Simulation summary

Crystal; Space group; Method; Remark; Result
MgSnS₂; I4̄2d, no. 122; DFT (PBEsol); -; unit-cell volume (Z = 4) 435.4 Å³
Fe; I4/mmm, no. 139; MEAM (force field); doubtful: it relaxed to a cell whose proportions differ from the given one's by over 8%; "unit cell volume 23.54 Å³; number of atoms in the cell 2"
T′-PdLa₂O₄; I4/mmm, no. 139; CHGNet 0.3.0 (machine-learned potential); -; "volume of the conventional unit cell 212.1 Å³; number of formula units Z 2; volume per atom 15.15 Å³"
La₃LuO; Pm3̄m, no. 221; r2SCAN meta-GGA; -; unit cell volume (Z = 1) 137.6 Å³
BiRh₂Nb₂Sb; P4̄m2, no. 115; HISS; -; "cell volume V (Z = 1) 120.3 Å³; volume per atom 20.05 Å³"
CrVP₈; C2, no. 5; PET-OMat-S (machine-learned potential); -; "volume of the conventional unit cell 307.4 Å³; number of formula units Z 2"
Ti₂ZrPb₃O₉; Pmm2, no. 25; r2SCAN meta-GGA; -; "unit cell volume 203.4 Å³; number of atoms in the cell 15"
CrRbTeS; Cm, no. 8; r2SCAN meta-GGA; -; "unit cell volume 639.3 Å³; number of atoms in the cell 24; volume per atom 26.64 Å³"
WUKO₆; P4/nmm, no. 129; r²SCAN+U; -; "cell volume 271.6 Å³; number of formula units Z 2"
Al₄CuPtCaSr; Pm, no. 6; PET-OMat-S (machine-learned potential); -; "cell volume V 167.3 Å³; number of formula units Z 1; volume per atom 20.92 Å³"
VW2Si6; C2/m; MACE-MPA-0 (machine-learned potential); -; volume of the conventional unit cell (18 atoms) 239.5 Å³
CdAs₂Te₂; C222₁, no. 20; r2SCAN meta-GGA; -; unit cell volume (Z = 4) 671.2 Å³